When hexagonal Hf4C2PS (space group P-6m2) is calculated with DFT-r2SCAN, the wavelength (dip in reflectance) is 490 nm and the reflectance (dip in reflectance) is 36 %.
We ran DFT-r2SCAN on orthorhombic Bi2CaTeO8 (space group Cmmm) and found that its wavelength (dip in reflectance) is 730 nm and its reflectance (dip in reflectance) is 10 %.
When tetragonal Ir5HfY4 (space group P4/mmm) is calculated with DFT-r2SCAN, the wavelength (dip in reflectance) is 450 nm and the reflectance (dip in reflectance) is 33 %.
When hexagonal In3PtNi2Y3 (space group P-62m) is calculated with DFT-r2SCAN, the wavelength (dip in reflectance) is 630 nm and the reflectance (dip in reflectance) is 47 %.
We ran r²SCAN+rVV10 on monoclinic ZrLa2CaAs4 (space group P2/m) and found that its wavelength (dip in reflectance) is 500 nm and its reflectance (dip in reflectance) is 34 %.
We ran DFT-r2SCAN on SnHf2N MAX phase and found that its wavelength (dip in reflectance) is 620 nm and its reflectance (dip in reflectance) is 49 %.
When tetragonal GaV2Ta (space group P4/mmm) is calculated with DFT-r2SCAN, the wavelength (dip in reflectance) is 440 nm and the reflectance (dip in reflectance) is 49 %.
We ran DFT-r2SCAN on monoclinic Ti2TeS2 (space group P2_1/m) and found that its wavelength (dip in reflectance) is 610 nm and its reflectance (dip in reflectance) is 34 %.